Bi_i in lisiguangite (BiCuPtS3) (in the growth that favours it most) was studied in r²SCAN with HSE06 band edges (remark: further charges may be stable), where its defect formation energy at the valence band maximum (q = 0) equals 3.26 eV.
Be_Sn in rutile SnO2 (in the growth that favours it most) was studied in r²SCAN with HSE06 band edges, where its defect formation energy at the valence band maximum (q = +2) equals 3.31 eV, its defect formation energy at the valence band maximum (q = +1) equals 4.11 eV, its defect formation energy at the valence band maximum (q = -1) equals 6.74 eV and its defect formation energy at the valence band maximum (q = -2) equals 8.53 eV.
Within r²SCAN+rVV10 with HSE06 band edges, Sb_Se in ScSiSe3 [R-3, no. 148] (in the growth that favours it most) (remark: further charges may be stable) is found to have a defect formation energy at the valence band maximum (q = +3) of 0.42 eV, a defect formation energy at the valence band maximum (q = +2) of 0.81 eV, a defect formation energy at the valence band maximum (q = +1) of 1.10 eV, a defect formation energy at the valence band maximum (q = 0) of 1.91 eV and a defect formation energy at the valence band maximum (q = -1) of 3.21 eV.
Within r²SCAN with HSE06 band edges, Ca_i in PbSb2O6-type CaSb2O6 (in the growth that favours it most) (remark: further charges may be stable) is found to have a defect formation energy at the valence band maximum (q = +2) of -3.58 eV.